DFT results

Cu2VO3(AsO4) (Cm) / DFT (r2SCAN) / elastic stiffness constant C44: 58.8 GPa / elastic stiffness constant C55: 39.4 GPa / elastic stiffness constant C66: 22.2 GPa / elastic stiffness constant C15: 19.3 GPa / elastic stiffness constant C25: 24.6 GPa / elastic stiffness constant C35: 41.3 GPa
V4ZnGaC2 (P-6m2) / DFT (r2SCAN) / elastic stiffness constant C11: 354 GPa / elastic stiffness constant C12: 80.4 GPa / elastic stiffness constant C13: 110 GPa / elastic stiffness constant C33: 306 GPa / elastic stiffness constant C44: 122 GPa
CaYAl3O7 (P21) / DFT (r2SCAN) / elastic stiffness constant C11: 222 GPa / elastic stiffness constant C12: 67.1 GPa / elastic stiffness constant C13: 70.8 GPa / elastic stiffness constant C22: 207 GPa / elastic stiffness constant C23: 94.2 GPa / elastic stiffness constant C33: 211 GPa
Sr2ZrTe4 (Pbam) / r²SCAN+rVV10 / elastic stiffness constant C44: 20.8 GPa / elastic stiffness constant C55: 26.3 GPa / elastic stiffness constant C66: 20.8 GPa
LaYNi2 (Amm2) / DFT (r2SCAN) / elastic stiffness constant C44: 22.8 GPa / elastic stiffness constant C55: 33.3 GPa / elastic stiffness constant C66: 20.0 GPa
K2Na(NH2)3 (P42/m) / DFT (r2SCAN) / elastic stiffness constant C11: 31.6 GPa / elastic stiffness constant C12: 11.6 GPa / elastic stiffness constant C13: 12.2 GPa / elastic stiffness constant C33: 27.1 GPa / elastic stiffness constant C44: 9.8 GPa / elastic stiffness constant C66: 10.9 GPa
V6O5F19 (P1) / r²SCAN+U+rVV10 / elastic stiffness constant C24: -0.1 GPa / elastic stiffness constant C25: 0.0 GPa / elastic stiffness constant C26: -16.9 GPa / elastic stiffness constant C34: -0.1 GPa / elastic stiffness constant C35: 0.3 GPa / elastic stiffness constant C36: -0.5 GPa
Ti3Sb (Pm-3n) / DFT (r2SCAN) / elastic stiffness constant C11: 238 GPa / elastic stiffness constant C12: 61.5 GPa / elastic stiffness constant C44: 51.9 GPa
Nb2V2C3 (C2/m) / DFT (r2SCAN) / elastic stiffness constant C11: 400 GPa / elastic stiffness constant C12: 159 GPa / elastic stiffness constant C13: 172 GPa / elastic stiffness constant C22: 471 GPa / elastic stiffness constant C23: 83.6 GPa / elastic stiffness constant C33: 422 GPa
SmMnSi2 (Cmcm) / DFT (r2SCAN) / elastic stiffness constant C11: 154 GPa / elastic stiffness constant C12: 46.5 GPa / elastic stiffness constant C13: 44.3 GPa / elastic stiffness constant C22: 195 GPa / elastic stiffness constant C23: 64.8 GPa / elastic stiffness constant C33: 152 GPa
NaGdO2 (I41/amd) / DFT (r2SCAN) / elastic stiffness constant C11: 220 GPa / elastic stiffness constant C12: 94.0 GPa / elastic stiffness constant C13: 65.8 GPa / elastic stiffness constant C33: 97.9 GPa / elastic stiffness constant C44: 58.3 GPa / elastic stiffness constant C66: 70.9 GPa
TbNi4Si (Cmmm) / DFT (r2SCAN) / elastic stiffness constant C44: 62.6 GPa / elastic stiffness constant C55: 92.6 GPa / elastic stiffness constant C66: 64.7 GPa
C13H12Cl2N4OPb (P-1) / r²SCAN+rVV10 / elastic stiffness constant C24: -12.4 GPa / elastic stiffness constant C25: 2.5 GPa / elastic stiffness constant C26: -3.4 GPa / elastic stiffness constant C34: -12.1 GPa / elastic stiffness constant C35: 1.8 GPa / elastic stiffness constant C36: 0.4 GPa
Sc4Mg3Cu (P4/mmm) / DFT (r2SCAN) / elastic stiffness constant C11: 103 GPa / elastic stiffness constant C12: 25.1 GPa / elastic stiffness constant C13: 48.5 GPa / elastic stiffness constant C33: 62.3 GPa / elastic stiffness constant C44: 54.5 GPa / elastic stiffness constant C66: 25.5 GPa
ScNiPdAu (I-4m2) / DFT (r2SCAN) / elastic stiffness constant C11: 201 GPa / elastic stiffness constant C12: 126 GPa / elastic stiffness constant C13: 132 GPa / elastic stiffness constant C33: 204 GPa / elastic stiffness constant C44: 75.9 GPa / elastic stiffness constant C66: 78.6 GPa
La4AsP2Te (P2/m) / r²SCAN+rVV10 / elastic stiffness constant C44: 59.2 GPa / elastic stiffness constant C55: 59.1 GPa / elastic stiffness constant C66: 43.5 GPa / elastic stiffness constant C15: -20.8 GPa / elastic stiffness constant C25: 21.3 GPa / elastic stiffness constant C35: 0.5 GPa
Ti6GeTe2 (P-62m) / DFT (r2SCAN) / elastic stiffness constant C11: 174 GPa / elastic stiffness constant C12: 116 GPa / elastic stiffness constant C13: 80.8 GPa / elastic stiffness constant C33: 176 GPa / elastic stiffness constant C44: 55.1 GPa
Sr4Ir6O19 (I23) / DFT (r2SCAN) / elastic stiffness constant C11: 214 GPa / elastic stiffness constant C12: 60.5 GPa / elastic stiffness constant C44: 21.7 GPa
SrCa4Zn (P4/mmm) / DFT (r2SCAN) / elastic stiffness constant C11: 40.2 GPa / elastic stiffness constant C12: 4.5 GPa / elastic stiffness constant C13: 14.3 GPa / elastic stiffness constant C33: 29.9 GPa / elastic stiffness constant C44: 12.9 GPa / elastic stiffness constant C66: 7.8 GPa
SrGa3Ge (I4mm) / DFT (r2SCAN) / elastic stiffness constant C11: 72.1 GPa / elastic stiffness constant C12: 63.8 GPa / elastic stiffness constant C13: 34.4 GPa / elastic stiffness constant C33: 105 GPa / elastic stiffness constant C44: 42.6 GPa / elastic stiffness constant C66: 25.8 GPa
BaGeS2 (Pmc21) / r²SCAN+rVV10 / elastic stiffness constant C44: 23.0 GPa / elastic stiffness constant C55: 31.8 GPa / elastic stiffness constant C66: 36.8 GPa
HoSnGe (Cmcm) / DFT (r2SCAN) / elastic stiffness constant C44: 43.7 GPa / elastic stiffness constant C55: 76.8 GPa / elastic stiffness constant C66: 50.5 GPa
Ag2MgMn2O6 (R-3) / r²SCAN+U (remark: elastically unstable) / elastic stiffness constant C11: 270 GPa / elastic stiffness constant C12: 85.9 GPa / elastic stiffness constant C13: 56.7 GPa / elastic stiffness constant C33: 193 GPa / elastic stiffness constant C44: -12.1 GPa / elastic stiffness constant C14: 0.4 GPa
C22H28CoN2O10 (P-1) / r²SCAN+rVV10 / elastic stiffness constant C24: -5.2 GPa / elastic stiffness constant C25: -1.5 GPa / elastic stiffness constant C26: 4.2 GPa / elastic stiffness constant C34: -4.3 GPa / elastic stiffness constant C35: 2.1 GPa / elastic stiffness constant C36: -2.0 GPa